At the r2SCAN+rVV10 level, trigonal AlSiTe₃ (space group P3̄1m) shows a bulk/shear modulus ratio of 1.63, a longitudinal sound velocity of 3.29 km/s, a transverse speed of sound of 1.91 km/s, an average sound velocity of 2.12 km/s, a Debye temperature of 205 K and a minimum lattice thermal conductivity of 0.42 W m-1 K-1.
According to r2SCAN+U, tetragonal Ca₈Zn₃CoSi₈O₂₈ (space group P4̄) has a bulk/shear modulus ratio of 2.60, a longitudinal sound velocity of 6.64 km/s, a transverse speed of sound of 3.35 km/s, an average sound velocity of 3.76 km/s, a Debye temperature of 479 K and a minimum lattice thermal conductivity of 1.4 W m-1 K-1.